{"compound": "P2 S1 Y3", "space_group": "Immm", "method": "DFT-r2SCAN", "interband imaginary permittivity ε″ at 3 eV": 6.8, "interband imaginary permittivity ε″ at 5 eV": 8.3}
{"compound": "Y2PtCu", "space_group": "Fm-3m", "system": "on the lattice of Y2PtAg", "method": "DFT-HSE06", "DOS near EF (about ±0.2 eV) [states/eV per atom]": 0.495, "average vF [10⁵ m/s]": 7.279}
{"compound": "Pd3Sn2P", "space_group": "Cmc21", "method": "DFT-r2SCAN", "mean atomic volume [Å³/atom]": 18.2}
{"compound": "Cu2SiS3(010)/Cu2O(110) heterostructure, fit 2", "method": "r2SCAN+rVV10 with HSE06 band edges", "valence band step from the substrate to the film [eV]": 0.0216, "conduction band step from the substrate to the film [eV]": 0.576}
{"compound": "Ca1 Cu1 O2", "space_group": "P4/mmm", "system": "under +5.4% shear between [001] and [100]", "method": "PBEsol+DMFT", "largest lasting magnetic moment of any d shell in the paramagnetic regime [μ_B]": 0.221, "largest equal-time local magnetic moment of any d shell [μ_B]": 0.789, "QP mass enhancement": 1.992}
{"compound": "Ca4OCl6", "space_group": "P63mc", "method": "DFT-r2SCAN", "remark": "signs depend on the cell's orientation", "ionic contribution to the Pockels coefficient r51 [pm/V]": -0.70, "ionic contribution to the Pockels coefficient r33 [pm/V]": -0.32, "ionic contribution to the Pockels coefficient r13 [pm/V]": -0.07}
{"compound": "Ge2 Ni2 Se1 Te1", "space_group": "P21", "method": "PET-OMat-S (machine-learned potential)", "remark": "without LO-TO splitting", "maximum zone-center phonon frequency (no LO-TO splitting) [1/cm]": 253}
{"compound": "Ba1 O6 Pt1 Pu1", "space_group": "P-31c", "method": "DFT-r2SCAN", "shortest Pt–O bond length [Å]": 2.02, "shortest Pu–O bond length [Å]": 2.08, "shortest Ba–O bond length [Å]": 2.67}